Computed values

HISS predicts that cubic Al1 Mn1 Rh2 (Fm-3m, no. 225) has a lowest optical phonon at the zone centre (negative if imaginary) of 208.2 cm⁻¹.
r2SCAN+rVV10 predicts that rhombohedral Co1 I3 (R-3, no. 148) (pressure: 1.5 GPa) has a lowest optical phonon at the zone centre (negative if imaginary) of 66.85 cm⁻¹.
PBEsol gives Cd2ZnS3 (Cmc21) a lowest optical phonon at the zone centre (negative if imaginary) of 37.75 cm⁻¹, a mean lattice thermal conductivity at 300 K of 7.933 W/(m K) and a mean lattice thermal conductivity at 300 K with a single isotope of each element of 8.269 W/(m K).
PBEsol predicts that tetragonal Ga1 Ge1 V4 (P4/mmm, no. 123) ((001) biaxial strain, ε = +2%) has a lowest optical phonon at the zone centre (negative if imaginary) of 130.0 cm⁻¹.
PBEsol gives tetragonal Ni2 Ru1 W1 (I4/mmm, no. 139) a lowest optical phonon at the zone centre (negative if imaginary) of 123.3 cm⁻¹, a resistivity from phonons at 300 K (in the basal plane) of 37.30 μΩ cm, a resistivity from phonons at 300 K (along c) of 30.95 μΩ cm, an electron-phonon coupling constant λ of 0.535 and an electrons' mean free path at 300 K of 3.315 nm.
SevenNet-0 (machine-learned potential) gives monoclinic Pb5 Se4 Te1 (C2/m, no. 12) (uniaxial strain ε = +0.75% along [001]) a lowest optical phonon at the zone centre (negative if imaginary) of 31.38 cm⁻¹.
PET-OMat-S (machine-learned potential) gives orthorhombic Pd1 Pt1 Zn1 Zr1 (Imm2, no. 44) (constrained to the ZrPtNiZn lattice) a lowest optical phonon at the zone centre (negative if imaginary) of 96.86 cm⁻¹.
SevenNet-0 (machine-learned potential) gives SrGeH6 (Fm-3m) a lowest optical phonon at the zone centre (negative if imaginary) of -249.5 cm⁻¹.
GFN1-xTB (tight binding) predicts that Si2Ge3C (Imm2) has a lowest optical phonon at the zone centre (negative if imaginary) of 72.81 cm⁻¹.
SevenNet-0 (machine-learned potential) predicts that tetragonal F1 H2 K3 (I4/mmm, no. 139) has a lowest optical phonon at the zone centre (negative if imaginary) of 69.70 cm⁻¹.
PBEsol gives hexagonal Ga2S3 ((0001) biaxial strain, ε = +1%) a lowest optical phonon at the zone centre (negative if imaginary) of 42.65 cm⁻¹, a mean electronic relative permittivity of 6.189, a long-wavelength refractive index (mean over directions) of 2.488 and a birefringence (extraordinary less ordinary index) of 0.041. Measurements on unstrained Ga2S3 (β, monoclinic, Cc) find a size of the birefringence of 0.0239 (single crystal). Measurements on unstrained Ga2S3 (γ, F-43m) find an electronic permittivity of 5.8 (298 K, infrared reflectivity).
BEEF-vdW gives SnGe5N8 (F-43m) a lowest optical phonon at the zone centre (negative if imaginary) of 136.2 cm⁻¹.
PET-OMat-S (machine-learned potential) predicts that tetragonal Al1 Re2 V3 (P4/mmm, no. 123) has a lowest optical phonon at the zone centre (negative if imaginary) of 101.3 cm⁻¹.
r2SCAN gives B19 MoIr (Pmma) (-3% uniaxial strain along [001], other dimensions held) a lowest optical phonon at the zone centre (negative if imaginary) of 91.82 cm⁻¹.
r2SCAN predicts that tetragonal Al1 Bi1 O6 Sr2 (I4/m, no. 87) has a lowest optical phonon at the zone centre (negative if imaginary) of -31.47 cm⁻¹, a mean electronic relative permittivity of 4.425 and a long-wavelength refractive index (mean over directions) of 2.103.
HSE06 gives monoclinic C1 Ge2 Si4 Sn1 (Pm, no. 6) ((001) biaxial strain, ε = -1%) a lowest optical phonon at the zone centre (negative if imaginary) of 46.43 cm⁻¹.